First-principles data

With r2SCAN, we obtain for U4CoGa12 (Im-3m) a vibrational entropy (50 K) of 65 J/(mol K), a vibrational entropy (100 K) of 223 J/(mol K), a vibrational entropy (200 K) of 468 J/(mol K), a vibrational entropy (298 K) of 627 J/(mol K), a vibrational entropy (600 K) of 916 J/(mol K) and a vibrational entropy (1000 K) of 1132 J/(mol K).
Calculations on CaIn2F8 (C2/m) with r2SCAN yield a vibrational entropy (50 K) of 28 J/(mol K), a vibrational entropy (100 K) of 86 J/(mol K), a vibrational entropy (200 K) of 198 J/(mol K), a vibrational entropy (298 K) of 286 J/(mol K), a vibrational entropy (600 K) of 462 J/(mol K) and a vibrational entropy (1000 K) of 598 J/(mol K).
Calculations on U2RhC2 (I4/mmm) with r2SCAN yield a vibrational entropy (50 K) of 18.0 J/(mol K), a vibrational entropy (100 K) of 53.0 J/(mol K), a vibrational entropy (200 K) of 108.0 J/(mol K), a vibrational entropy (298 K) of 148.5 J/(mol K), a vibrational entropy (600 K) of 229.0 J/(mol K) and a vibrational entropy (1000 K) of 291.0 J/(mol K).
With r2SCAN, we obtain for HgAs2O6 (P-31m) a vibrational entropy (50 K) of 16.2 J/(mol K), a vibrational entropy (100 K) of 45.0 J/(mol K), a vibrational entropy (200 K) of 106.2 J/(mol K), a vibrational entropy (298 K) of 161.1 J/(mol K), a vibrational entropy (600 K) of 289.8 J/(mol K) and a vibrational entropy (1000 K) of 397.8 J/(mol K).
Calculations on PtGeSeS2 (C2/m) with r2SCAN+rVV10 yield a vibrational entropy (50 K) of 19.5 J/(mol K), a vibrational entropy (100 K) of 52.5 J/(mol K), a vibrational entropy (200 K) of 111.0 J/(mol K), a vibrational entropy (298 K) of 153.5 J/(mol K), a vibrational entropy (600 K) of 235.5 J/(mol K) and a vibrational entropy (1000 K) of 298.5 J/(mol K).
With r2SCAN+rVV10, we obtain for Sr2ZnBiSb (Cmc2_1) a vibrational entropy (50 K) of 42.0 J/(mol K), a vibrational entropy (100 K) of 102.5 J/(mol K), a vibrational entropy (200 K) of 180.5 J/(mol K), a vibrational entropy (298 K) of 228.5 J/(mol K), a vibrational entropy (600 K) of 314.5 J/(mol K) and a vibrational entropy (1000 K) of 378.0 J/(mol K).
With r2SCAN, we obtain for Ba2Cu2O3 (C2/m) a vibrational entropy (50 K) of 33.6 J/(mol K), a vibrational entropy (100 K) of 89.6 J/(mol K), a vibrational entropy (200 K) of 173.6 J/(mol K), a vibrational entropy (298 K) of 231.7 J/(mol K), a vibrational entropy (600 K) of 344.4 J/(mol K) and a vibrational entropy (1000 K) of 431.2 J/(mol K).
Calculations on RuSeS (P2_13) with r2SCAN yield a vibrational entropy (50 K) of 2.4 J/(mol K), a vibrational entropy (100 K) of 14.4 J/(mol K), a vibrational entropy (200 K) of 45.0 J/(mol K), a vibrational entropy (298 K) of 69.6 J/(mol K), a vibrational entropy (600 K) of 118.2 J/(mol K) and a vibrational entropy (1000 K) of 155.7 J/(mol K).
With r2SCAN, we obtain for La2MnTiS6 (P2_1/c) a vibrational entropy (50 K) of 34 J/(mol K), a vibrational entropy (100 K) of 105 J/(mol K), a vibrational entropy (200 K) of 231 J/(mol K), a vibrational entropy (298 K) of 320 J/(mol K), a vibrational entropy (600 K) of 487 J/(mol K) and a vibrational entropy (1000 K) of 613 J/(mol K).
With r2SCAN, we obtain for η-Mo4Co2C a vibrational entropy (50 K) of 9.8 J/(mol K), a vibrational entropy (100 K) of 49.7 J/(mol K), a vibrational entropy (200 K) of 126.7 J/(mol K), a vibrational entropy (298 K) of 184.1 J/(mol K), a vibrational entropy (600 K) of 296.8 J/(mol K) and a vibrational entropy (1000 K) of 383.6 J/(mol K).
Calculations on La2CoCrO6 (R-3) with r2SCAN+U yield a vibrational entropy (50 K) of 12 J/(mol K), a vibrational entropy (100 K) of 49 J/(mol K), a vibrational entropy (200 K) of 131 J/(mol K), a vibrational entropy (298 K) of 202 J/(mol K), a vibrational entropy (600 K) of 354 J/(mol K) and a vibrational entropy (1000 K) of 476 J/(mol K).
Calculations on silver tungsten sulfide (Ag2WS4) (P-42m) with r2SCAN+rVV10 yield a vibrational entropy (50 K) of 48.3 J/(mol K), a vibrational entropy (100 K) of 102.2 J/(mol K), a vibrational entropy (200 K) of 186.9 J/(mol K), a vibrational entropy (298 K) of 247.1 J/(mol K), a vibrational entropy (600 K) of 362.6 J/(mol K) and a vibrational entropy (1000 K) of 450.1 J/(mol K).
With r2SCAN, we obtain for Sr3DyRhO6 (R-3c) a vibrational entropy (50 K) of 16 J/(mol K), a vibrational entropy (100 K) of 67 J/(mol K), a vibrational entropy (200 K) of 170 J/(mol K), a vibrational entropy (298 K) of 255 J/(mol K), a vibrational entropy (600 K) of 428 J/(mol K) and a vibrational entropy (1000 K) of 564 J/(mol K).
With r2SCAN, we obtain for SrGa2As2O7 (R32) a vibrational entropy (50 K) of 34 J/(mol K), a vibrational entropy (100 K) of 95 J/(mol K), a vibrational entropy (200 K) of 200 J/(mol K), a vibrational entropy (298 K) of 283 J/(mol K), a vibrational entropy (600 K) of 462 J/(mol K) and a vibrational entropy (1000 K) of 607 J/(mol K).
Calculations on CsZn4P3 (P4/mmm) with r2SCAN yield a vibrational entropy (50 K) of 44.8 J/(mol K), a vibrational entropy (100 K) of 115.2 J/(mol K), a vibrational entropy (200 K) of 222.4 J/(mol K), a vibrational entropy (298 K) of 294.4 J/(mol K), a vibrational entropy (600 K) of 428.8 J/(mol K) and a vibrational entropy (1000 K) of 529.6 J/(mol K).
With r2SCAN, we obtain for Ta2Co2GaSb (I-42d) a vibrational entropy (50 K) of 11.4 J/(mol K), a vibrational entropy (100 K) of 49.8 J/(mol K), a vibrational entropy (200 K) of 124.2 J/(mol K), a vibrational entropy (298 K) of 177.0 J/(mol K), a vibrational entropy (600 K) of 277.2 J/(mol K) and a vibrational entropy (1000 K) of 352.8 J/(mol K).